According to GAM, matlockite-type gadolinium oxide chloride (-3% uniaxial strain along [001]) has a largest on-site spin moment of 6.742 Bohr magnetons, a ΔE vs. the undeformed cell of 2.557 meV/atom and a uniaxial stress σ (positive in tension) of -1.308 GPa.

According to r2SCAN+D3(BJ), CuF3 (C2/m) (-2.4% biaxial strain in the (001) plane) has a largest on-site spin moment of 1.206 Bohr magnetons, a ΔE vs. the undeformed cell of 6.895 meV/atom and an avg. in-plane stress (+ = tension) of -3.926 GPa.

According to HSE06, rhombohedral BiRuF6 (R-3) has a largest on-site spin moment of 0.899 Bohr magnetons.

At the mTASK level, cubic VInF3 (Pm-3m) shows a largest on-site spin moment of 2.807 Bohr magnetons.